r2SCAN run on orthorhombic Co3Zn5 [No. 65] finished: enthalpy of formation = 0.00 eV per atom
r2SCAN with HSE06 band edges run on tetragonal SrZrO3 [I4/mcm], Al on Zr's site, in the growth that favours it most (remark: The perfect crystal gains by a distortion that a defect or a carrier set off in another calculation, so it is probably unstable at 0 K, and these numbers are for the undistorted form) finished: formation energy (E_F = E_g/2) = 0.19 eV
PBEsol+DMFT run on orthorhombic Mn4Zn3GaGe4 [No. 38] finished: largest paramagnetic-state d-shell local moment at long times = 2.398 μB, maximum instantaneous local moment of a d shell = 2.864 μB
r2SCAN run on Fr2GeF6 [P-3m1] finished: hull distance = 10 meV atom⁻¹, density ρ = 6.06 g/cm3, ΔE_f with SOC = -2.967 eV per atom
r2SCAN shifted to the HSE06 gap run on alpha-CaAlF5 [C2/c] finished: absorption threshold for vertical transitions at α = 1 μm⁻¹ = 10.03 eV, calculated absorption onset relative to the band gap = 0.39 eV, absorption threshold for vertical transitions at α = 10 μm⁻¹ = 10.87 eV, coefficient of direct absorption for 589 nm light = 0.00 per μm, η_max of an ideal 0.5 μm thick solar cell (direct transitions only) = 0.0 %
r2SCAN run on tetragonal Co2NiAl [No. 119] finished: V/N = 11.4 Å³/atom
HSE06 + SOC run on monoclinic Cs3VO(CO3)(O2)2 [No. 8], conduction-band electrons (remark: The electrons are so heavy that they may hop rather than move in bands, which the calculation assumes) finished: largest ratio of power factor to scattering time at 300 K = 4.1 ×10¹⁰ W/(m K² s), largest ratio of power factor to scattering time at 600 K = 3.7 ×10¹⁰ W/(m K² s), largest ratio of power factor to scattering time at 900 K = 2.8 ×10¹⁰ W/(m K² s)
r2SCAN run on orthorhombic Rb2LiAsO4 [No. 36] finished: ν of the strongest IR band = 819 cm^-1, IR intensity of the most intense mode = 578 km/mol, sum of infrared (IR) band intensities = 2911 km/mol, max. polar LO freq. = 875 cm^-1